Simulation summary

- monoclinic ZrO2 [P21/c], Ca on Zr's site next to Ge on Zr's site: DFT-r2SCAN lowest energy found relative to the nearest-neighbour configuration for defects 4.56 Å apart in charge state -2 0.42 eV
- InGaZnO4 [P2/m], Al on Ga's site next to Si on Ga's site, an ordered alloy: DFT-r2SCAN lowest energy found relative to the nearest-neighbour configuration for defects 4.51 Å apart in charge state +1 0.10 eV, lowest energy found relative to the nearest-neighbour configuration for defects 4.61 Å apart in charge state +1 0.08 eV
- zinc-blende GaP [No. 216], O at the P position adjacent to O at the P position: DFT-r2SCAN lowest energy found relative to the nearest-neighbour configuration for defects 5.45 Å apart in charge state +2 0.29 eV
- diamond cubic Si [No. 227], Si vacancy adjacent to C on a lattice site: DFT-r2SCAN lowest energy found relative to the nearest-neighbour configuration for defects 3.85 Å apart in charge state 0 0.29 eV, lowest energy found relative to the nearest-neighbour configuration for defects 4.52 Å apart in charge state 0 0.43 eV, lowest energy found relative to the nearest-neighbour configuration for defects 5.45 Å apart in charge state 0 0.47 eV